DFT results

AlWO4 (Cmmm), at 600 K
functional: r2SCAN+U
cubic anharmonic force as a percentage of the harmonic force at classical thermal displacements: 19
four-phonon scattering as a percentage of all scattering of heat-carrying phonons: 9
percentage contribution of tunneling to thermal conductivity: 7

PrOI (P4/nmm), at 600 K
functional: r2SCAN+rVV10
cubic anharmonic force as a percentage of the harmonic force at classical thermal displacements: 22
four-phonon scattering as a percentage of all scattering of heat-carrying phonons: 17
percentage contribution of tunneling to thermal conductivity: 3

MnSn2O6 (P42/mnm), at 300 K
functional: r2SCAN+U
cubic anharmonic force as a percentage of the harmonic force at classical thermal displacements: 13
four-phonon scattering as a percentage of all scattering of heat-carrying phonons: 3
percentage contribution of tunneling to thermal conductivity: 1

BP3N6 (P21/c), at 600 K
functional: r²SCAN
cubic anharmonic force as a percentage of the harmonic force at classical thermal displacements: 14
four-phonon scattering as a percentage of all scattering of heat-carrying phonons: 6
percentage contribution of tunneling to thermal conductivity: 3